First-principles data

Task: estimate the r2SCAN+rVV10 result for the rubidium lead telluride Rb$_{2}$Pb$_{2}$Te$_{3}$ in C2/c.
Answer: shear modulus 9 GPa and tensile modulus 23 GPa

Task: estimate the DFT-r2SCAN result for the ytterbium iron germanide YbFe$_{2}$Ge$_{2}$ in I4/mmm.
Answer: absorptive part of the interband relative permittivity at 0.5 eV 56, absorptive part of the interband relative permittivity at 0.75 eV 40, absorptive part of the interband relative permittivity at 1 eV 28, absorptive part of the interband relative permittivity at 1.25 eV 19, absorptive part of the interband relative permittivity at 1.5 eV 16 and absorptive part of the interband relative permittivity at 2 eV 16

Q: What does r2SCAN with HSE06 band edges give for an interstitial Li atom in berlinite (AlPO$_{4}$) in P3$_{1}$21 (in the growth environment that most promotes this defect) (remark: further charges may be stable)?
A: The formation energy in the +1 charge state with the Fermi level at the valence band maximum is -3.49 eV and the formation energy in the 0 charge state with the Fermi level at the valence band maximum is 2.46 eV.

Q: What does r2SCAN+U+rVV10 shifted to the HSE06 gap give for CoHF$_{3}$ in P2$_{1}$/c?
A: The n(589 nm) at 36° from c is 1.47, the b-axis refractive index at 589 nm is 1.49 and the n (λ = 589 nm, E at 35° to a) is 1.50.

Q: What does DFT-r2SCAN give for Ni3VS4 in P-43m?
A: The shear modulus is 26.0 GPa, the tensile modulus is 67.0 GPa, the negative ratio of transverse to axial strain is 0.29, the crystallographic density D$_{x}$ is 4.10 g/cm^3, the inverse volume compressibility is 53.2 GPa and the A^U is 1.0.

Q: What does DFT-r2SCAN give for NaDyS2 in R-3m (at 300 K)?
A: The κ$_{lat}$ (a axis) is 5.2 W/mK, the κ$_{lat}$ (b axis) is 5.2 W/mK and the lattice thermal conductivity along the c axis is 2.2 W/mK.

Q: What does DFT-r2SCAN give for the lanthanum platinum arsenide La$_{3}$Pt$_{4}$As$_{2}$ in C2/m?
A: The C$_{46}$ is -1.8 GPa.

Task: estimate the r2SCAN + spin-orbit coupling result for n-type conduction in Sr$_{2}$Al$_{2}$SiO$_{7}$ in P2$_{1}$.
Answer: Seebeck coefficient at 300 K and a carrier concentration of 1e+18 cm⁻³ -388 μV K⁻¹, Seebeck coefficient at 300 K and a carrier concentration of 1e+19 cm⁻³ -199 μV K⁻¹ and Seebeck coefficient at 300 K and a carrier concentration of 1e+20 cm⁻³ -61 μV K⁻¹

Task: estimate the r2SCAN with HSE06's shift result for amorphous S$_{0.58}$Ge$_{0.3}$In$_{0.12}$ (remark: a learned potential made the glass).
Answer: n at 1550 nm 2.577

Q: What does r2SCAN + spin-orbit coupling give for the barium silver copper fluoride BaAg$_{4}$Cu$_{3}$F$_{12}$ in Im-3?
A: The m$_{orb}$(Ag) for M ∥ a is 0.006 Bohr magnetons and the m$_{orb}$(Cu) for M ∥ a is 0.048 Bohr magnetons.

Q: What does DFT-r2SCAN give for Ni12Al6Sb in R-3?
A: The crystallographic density D$_{x}$ is 7.36 g/cm^3, the energy relative to the most stable decomposition products is 100 meV atom⁻¹, the atomisation energy per atom is 4.60 eV/atom and the DOS at E$_{F}$ is 0.53 per eV per atom.

Task: estimate the r2SCAN+rVV10 result for a GaN(110) (F-43m)/InAs(110) (F-43m) junction.
Answer: work of separation W$_{sep}$ 1.21 J/m^2, minimum interfacial distance 2.25 Å and interface dipole 0.19 eV

Q: What does DFT-r2SCAN give for Sc$_{6}$CSb$_{2}$ in Fm-3m?
A: The shear modulus is 43.0 GPa, the tensile modulus is 110 GPa, the negative ratio of transverse to axial strain is 0.28, the crystallographic density D$_{x}$ is 4.76 g/cm^3, the inverse volume compressibility is 82.7 GPa and the A^U is 1.1.

Q: What does r2SCAN+rVV10 with HSE06 band edges give for K$_{2}$PtS$_{2}$(011) (Immm) covered by RuAl(100) (Pm-3m) (remark: this method failed a lab check: a barrier's change between two metals on one substrate)?
A: The electron barrier height is 0.347 eV and the hole barrier height is 2.06 eV.

Q: What does r2SCAN+rVV10 give for the gallium aluminum telluride GaAlTe$_{2}$ in P-6m2?
A: The valence-band separation E$_{v1}$ − E$_{v2}$ is 0.95 eV.

Q: What does r2SCAN with HSE06 band edges give for a vacancy on the Y sublattice in yttrium aluminium monoclinic (Y$_{4}$Al$_{2}$O$_{9}$) (Wyckoff position 4e (0.34, 0.13, 0.94), at the chemical potential limit most favorable to the defect) (remark: further charges may be stable)?
A: The formation energy in the +2 charge state with the Fermi level at the valence band maximum is 3.31 eV, the formation energy in the +1 charge state with the Fermi level at the valence band maximum is 4.41 eV, the formation energy in the 0 charge state with the Fermi level at the valence band maximum is 5.95 eV, the formation energy in the -1 charge state with the Fermi level at the valence band maximum is 7.91 eV, the formation energy in the -2 charge state with the Fermi level at the valence band maximum is 9.00 eV and the formation energy in the -3 charge state with the Fermi level at the valence band maximum is 11.16 eV.

Q: What does r2SCAN+DMFT at 600 K give for the sodium nickel oxide NaNi$_{4}$O$_{8}$ in C2/m?
A: The share of the density of states projected onto magnetic ions at the poorer gap edge in dynamical mean-field theory (0 if there is no gap or a wide band sets it) is 12 %.

Q: What does DFT-r2SCAN give for the Sc-Ir-Ga compound Sc$_{2}$IrGa in Fm-3m?
A: The plasma frequency is 4.50 eV, the root-mean-square Fermi velocity is 5.64 ×10⁵ m/s and the ρ$_{0λ}$ product is 14.3 ×10⁻¹⁶ Ω m².

Q: What does DFT-HSE06 give for the Y-Pd-Zn compound YPd$_{2}$Zn in R-3m (remark: doubtful: it includes the strain energy of another functional's geometry)?
A: The E$_{form}$ is -0.9 eV/atom.

Q: What does PBEsol+DMFT at 600 K with a fixed double counting give for eta-Nb$_{3}$Fe$_{3}$N (double counting: fixed, bands: pbesol, kelvin: 600)?
A: The share of the density of states projected onto magnetic ions at the poorer gap edge in dynamical mean-field theory (0 if there is no gap or a wide band sets it) is 0.00 %.

Q: What does DFT-r2SCAN give for the Mg-Au-Al compound MgAu$_{2}$Al$_{3}$ in Pmc2$_{1}$?
A: The computed band gap E$_{g}$ is 0.0 eV.

Task: estimate the HSE06+BSE result for the sodium lanthanum zirconium oxide NaLaZrO$_{4}$ in P4/nmm (remark: doubtful).
Answer: binding energy E$_{bind}$ of the lowest momentum-direct exciton 0.895 eV and refractive index at λ = 589 nm from the Bethe–Salpeter equation 1.976

Task: estimate the vdW-DF-C09 result for the molybdenum silicide MoSi in P2$_{1}$3.
Answer: volume 14 Å^3/atom

Task: estimate the DFT-r2SCAN result for Na$_{3}$NbOF$_{6}$ in P2$_{1}$2$_{1}$2$_{1}$.
Answer: absolute value of the nuclear quadrupole coupling constant of oxygen 2.65 MHz and highest pure quadrupole resonance frequency of oxygen 0.795 MHz

Q: What does DFT-r2SCAN give for the La-Mg-Ga compound LaMg$_{3}$Ga$_{2}$ in C2/m?
A: The C$_{46}$ is 6.3 GPa.

Q: What does DFT-r2SCAN give for the calcium ruthenium oxide CaRuO$_{4}$ in Pbcn?
A: The c-axis electron effective mass is 5.9 m₀, the electron m* (∥ a) is 7.3 m₀ and the electron m* (∥ b) is 13 m₀.

Q: What does r2SCAN with HSE06 band edges give for substitutional F on the O site in double perovskite Sr$_{2}$InTaO$_{6}$ (Wyckoff position 4e (0.19, 0.02, 0.26), at the chemical potential limit most favorable to the defect) (remark: further charges may be stable)?
A: The formation energy in the +1 charge state with the Fermi level at the valence band maximum is -2.58 eV, the formation energy in the 0 charge state with the Fermi level at the valence band maximum is 2.31 eV and the formation energy in the -1 charge state with the Fermi level at the valence band maximum is 7.38 eV.

Task: estimate the DFT-r2SCAN result for the bismuth gallium rhodium sulfide BiGaRh$_{2}$S$_{6}$ in P2$_{1}$/m.
Answer: average atomic basin volume of bismuth from Bader analysis 21.9 Å³, average atomic basin volume of gallium from Bader analysis 12.7 Å³, average atomic basin volume of rhodium from Bader analysis 14.2 Å³ and average atomic basin volume of sulfur from Bader analysis 22.6 Å³

Q: What does r2SCAN+rVV10 with HSE06 band edges give for Ni on Al's site in K3AlP2 in P-1 (site 2i at 0.35 0.22 0.57) (remark: further charges may be stable)?
A: The FWHM at 300 K of the luminescence from electron capture by a centre of charge 0 is 0.36 eV.

Task: estimate the DFT-HSE06 result for Ge$_{2}$N$_{2}$O in Cmc2$_{1}$ (uniaxial [010] strain of +3%, laterally clamped).
Answer: computed minimum direct energy gap 4.340 eV

Q: What does r2SCAN+rVV10 give for the rubidium sodium indium chloride Rb$_{2}$NaInCl$_{6}$ in Fm-3m?
A: The average atomic basin volume of rubidium from Bader analysis is 29.6 Å³, the average atomic basin volume of sodium from Bader analysis is 8.3 Å³, the average atomic basin volume of indium from Bader analysis is 13.1 Å³ and the average atomic basin volume of chlorine from Bader analysis is 32.7 Å³.

Task: estimate the DFT-PBEsol result for the Ta-Al compound TaAl$_{2}$ in Pmmn.
Answer: bulk resistivity at room temperature 14 micro-ohm cm